compound, space group, theory, result
tetragonal ThGeS, "I4/mmm, no. 139", r2SCAN, total magnetic moment 0.00 μB/formula unit
tetragonal Ga2BaLi2O2N2, "P4_2/m, no. 84", LDA, magnetic moment 0.00 μB per formula unit